AlCl4Hg2Tl (Cm, No. 8)
functional: LMBJ
calculated Eg^dir: 1.563 eV